DFT results

## AlInCu2S4 (I-4, #82)
a model fitted to full electron-phonon transport (PBEsol, on bands fitted to HSE06's) results
peak n-type power factor (PF): 7.7 μW/(cm K²)